Computed values

- tetragonal CaCuSeF (space group P4/nmm): r2SCAN+rVV10 net magnetic moment 0.00 μB per formula unit
- monoclinic calcium indium oxide (CaIn2O4) (space group Cm): HSE06 magnetic moment per formula unit 0.00 μB
- cubic InTi2S4 (space group Fd-3m): r2SCAN magnetic moment 0.00 μB per formula unit
- orthorhombic CuFe2(CN)3 (space group Cmc21): r2SCAN total spin moment per formula unit 6.00 μB
- orthorhombic MnSnAs2 (space group Pna21): PBEsol net magnetic moment per f.u. 0.00 Bohr magnetons
- monoclinic Ba4Ta2O9 (space group C2/c): HSE06 net moment 0.00 μB/formula unit
- HT-TiPtGe: r2SCAN total spin moment 0.00 μB per formula unit
- hexagonal Zn2MoSiN4 (space group P63/mmc): r2SCAN net magnetic moment 0.00 μB/formula unit
- tetragonal BaMnPdAs2 (space group P4/mmm): r2SCAN magnetic moment 0.00 μB per formula unit
- trigonal CoPt2Ni3 (space group P-3m1): HSE12s (remark: doubtful: the run may have ended in a false, metastable or unconverged electronic or spin state) net moment per formula unit 5.45 μB
- monoclinic Cs2InGaTeS3 (space group Cm): r2SCAN+rVV10 total magnetic moment per formula unit 0.00 μB
- Be4MoN4 (space group P63mc): r2SCAN magnetic moment 0.00 μB/formula unit
- monoclinic MgCd2CoO4 (space group Cm): HSEsol magnetic moment 0.00 μB/formula unit
- triclinic CaLaFeSbO6 (space group P1): r2SCAN+U net magnetic moment 0.00 μB per formula unit
- orthorhombic LiIn2 (space group Immm): r2SCAN net magnetic moment 0.00 μB per formula unit
- rhombohedral CdMnSSe (space group R3m): r2SCAN magnetic moment per formula unit 0.00 μB